DFT results

crystal & symmetry & system & functional & remark & result \\
\hline
Sc3PdSn3 & C2/m, monoclinic & - & r²SCAN & - & wavelength of the dip in R(λ) 400 nm; reflectance at the dip 42 % \\
Co4Fe3Ni & P-4m2 & - & SevenNet-l3i5 (machine-learned potential) & - & frequency of the lowest Γ-point optical mode (negative values denote imaginary frequencies) 101.8 cm⁻¹ \\
Ca3VN3 & Cmcm, orthorhombic & (010) surface, outermost layer 3 Ca, subsurface 3 N, from the bulk band edges & r²SCAN & - & surface IP 2.33 eV \\
cubic InP & F-43m, cubic & Se_P–H_i complex & r²SCAN & - & binding energy (positive if bound) for Se_P^{+} + H_i^{+} -> (Se_P–H_i)^{2+} -0.40 eV; binding energy (positive if bound) for Se_P^{+} + H_i^{-} -> (Se_P–H_i)^{0} 0.56 eV \\
RaNb2O6 & P21/c, monoclinic & - & r²SCAN & - & Nb–O nearest-neighbor distance 1.85 angstrom; Ra–O nearest-neighbor distance 2.77 angstrom \\
P4/mmm BaNb4O6(100) on I4/m Ti5Te4(110) & - & - & r2SCAN+rVV10 & - & work of separation 1.27 J m-2; minimum distance across the interface d_min 2.17 angstrom; contact potential V_c -0.57 eV \\
CaPd4Ag & F-43m, cubic & (111) surface, outermost layer Ag, subsurface Pd and, on the other side, outermost layer 3 Pd, subsurface Ca & r²SCAN & - & average surface formation energy 1.32 J m-2; half the trace of the mean surface stress tensor (tensile positive) 0.7 N/m \\
CsK2SbF6 & R3, rhombohedral & - & r²SCAN & - & distance to the convex hull 52 meV per atom; cohesive energy of the solid 3.82 eV per atom; D_calc 3.63 g/cm^3; formation energy with SOC -2.795 eV per atom \\
BaPu2O4 & Fd-3m, cubic & - & r2SCAN+U & - & Pu–O nearest-neighbor distance 2.38 angstrom; Ba–O nearest-neighbor distance 2.58 angstrom \\
Cmc21 Zn2PN3(100) on P63/mmc WS2(0001) & - & - & r2SCAN+rVV10 & - & work of separation 0.43 J m-2; minimum distance across the interface d_min 2.82 angstrom; interface dipole Δ 0.38 eV \\
2H-AgAlO2 & - & point defect V_Ag & r2SCAN with HSE06 band edges & - & number of singly occupied orbitals in the 0 charge state 1; number of singly occupied orbitals in the -1 charge state 0.00 \\
SnSi6C2Ge5 & P1, triclinic & point defect V_Si^{0} (site 2 of 6), 28-atom host supercell, chemical potentials taken from the elemental phases & GGA-PBEsol & doubtful: a label or description may not fit the structure that was computed & defect formation enthalpy ΔH_f 0.94 eV \\